formula; symmetry; functional; result; measured
monoclinic MnHC2O3; P2_1/c; r2SCAN shifted to the HSE06 gap; "refractive index at long wavelengths 1.93; electronic permittivity 3.71; refractive index at 589 nm 2.02; birefringence at long wavelengths 0.361; birefringence at 589 nm 0.446; Abbe number 10"; -
triclinic C13H7Cl3O3; P-1; r2SCAN+rVV10 shifted to the HSE06 gap; "refractive index at long wavelengths 1.88; electronic permittivity 3.52; refractive index at 589 nm 1.96; birefringence at long wavelengths 0.473; birefringence at 589 nm 0.579; Abbe number 12"; -
orthorhombic Sr3GaSb3 (strontium gallium antimonide); Cmce; r2SCAN+rVV10 shifted to the HSE06 gap; "refractive index at long wavelengths 3.21; electronic permittivity 10.3; refractive index at 589 nm 3.83; birefringence at long wavelengths 0.126; birefringence at 589 nm 0.381; onset of direct absorption at 1 per μm 1.15 eV"; -
monoclinic BaWP2O8; C2/m; r2SCAN+U shifted to the HSE06 gap; "refractive index at long wavelengths 1.79; electronic permittivity 3.21; refractive index at 589 nm 1.83; birefringence at long wavelengths 0.063; birefringence at 589 nm 0.070; onset of direct absorption at 1 per μm 3.58 eV"; -
monoclinic Ru2SbAs3; Pm; r2SCAN shifted to the HSE06 gap; "refractive index at long wavelengths 4.28; electronic permittivity 18.3; refractive index at 589 nm 4.71; birefringence at long wavelengths 0.645; birefringence at 589 nm 0.740; onset of direct absorption at 1 per μm 1.26 eV"; -
orthorhombic Pr3BiO7 (praseodymium bismuth oxide); Cmcm; r2SCAN shifted to the HSE06 gap; "refractive index at long wavelengths 2.08; electronic permittivity 4.33; refractive index at 589 nm 2.16; birefringence at long wavelengths 0.028; birefringence at 589 nm 0.025; Abbe number 17"; -
orthorhombic RhAsS; Pca2_1; r2SCAN shifted to the HSE06 gap; "refractive index at long wavelengths 3.82; electronic permittivity 14.6; refractive index at 589 nm 4.63; birefringence at long wavelengths 0.008; birefringence at 589 nm 0.047; onset of direct absorption at 1 per μm 2.31 eV"; -
RbTlIn2Br8; I-4; r2SCAN+rVV10 shifted to the HSE06 gap; "refractive index at long wavelengths 1.88; electronic permittivity 3.52; refractive index at 589 nm 1.93; birefringence at long wavelengths 0.013; birefringence at 589 nm 0.014; Abbe number 21"; -
rhombohedral BiCO3; R-3m; r2SCAN shifted to the HSE06 gap + SOC; "refractive index at long wavelengths 2.40; electronic permittivity 5.76; refractive index at 589 nm 2.76; birefringence at long wavelengths 0.232; birefringence at 589 nm 0.716; onset of direct absorption at 1 per μm 2.25 eV"; -
tetragonal Ba4Bi2O (barium bismuth oxide); I4mm; r2SCAN shifted to the HSE06 gap + SOC; "refractive index at long wavelengths 3.12; electronic permittivity 9.71; refractive index at 589 nm 3.51; birefringence at long wavelengths 0.170; birefringence at 589 nm 0.372; onset of direct absorption at 1 per μm 0.70 eV"; -
orthorhombic Ca5SiO12P2; P2_12_12_1; r2SCAN shifted to the HSE06 gap; "refractive index at long wavelengths 1.65; electronic permittivity 2.73; refractive index at 589 nm 1.67; birefringence at long wavelengths 0.010; birefringence at 589 nm 0.010; Abbe number 68"; "Ca5SiO12P2 (Pnma): refractive index 1.636 (at 589 nm, middle principal value); Ca5SiO12P2 (silicocarnotite, Pnma): size of the birefringence 0.008"
monoclinic FeGeO3 (iron metagermanate); C2/c; r2SCAN+U shifted to the HSE06 gap; "refractive index at long wavelengths 1.86; electronic permittivity 3.44; refractive index at 589 nm 1.90; birefringence at long wavelengths 0.061; birefringence at 589 nm 0.066; onset of direct absorption at 1 per μm 3.60 eV"; -